* monoclinic magnesium tetraphosphide (P2_1/c): r2SCAN+SOC (remark: The undoped crystal's own electrons and holes change the coefficient by 10 μV/K or more up to 10¹⁹ per cm³ at 900 K, and the second set's often at heavier doping and lower temperature too. Those values hang on the gap, and on giving electrons and holes the same relaxation time. r2SCAN usually makes a gap too narrow. HSE06 gives these bands a gap of 1.20 eV) 600 K thermoelectric power (TEP) without doping -39 μV/K, 900 K thermoelectric power (TEP) without doping -35 μV/K
* tetragonal MgHg2CdTe4 (I-42m): HSE06+SOC 600 K thermoelectric power (TEP) without doping -505 μV/K, 900 K thermoelectric power (TEP) without doping -328 μV/K
* layered LiRhO2 (R-3m): r2SCAN+SOC 900 K thermoelectric power (TEP) without doping -735 μV/K
* TlI-type tin monosulfide: HSE06+SOC 300 K thermoelectric power (TEP) without doping 272 μV/K, 600 K thermoelectric power (TEP) without doping 127 μV/K, 900 K thermoelectric power (TEP) without doping 70 μV/K
* hexagonal BaAgSb (P6_3/mmc): HSE06+SOC intrinsic Seebeck coefficient along the a axis at room temperature 215 μV/K, intrinsic Seebeck coefficient along the a axis at 600 K 82 μV/K, intrinsic Seebeck coefficient along the a axis at 900 K 52 μV/K, thermoelectric power of the undoped crystal parallel to the c axis at room temperature 103 μV/K, thermoelectric power of the undoped crystal parallel to the c axis at 600 K 62 μV/K, thermoelectric power of the undoped crystal parallel to the c axis at 900 K 76 μV/K
* tetragonal Li5Pt2H9 (I4/mcm): HSE06+SOC intrinsic Seebeck coefficient along the a axis at 600 K -350 μV/K, intrinsic Seebeck coefficient along the a axis at 900 K -245 μV/K, thermoelectric power of the undoped crystal parallel to the c axis at 600 K -379 μV/K, thermoelectric power of the undoped crystal parallel to the c axis at 900 K -293 μV/K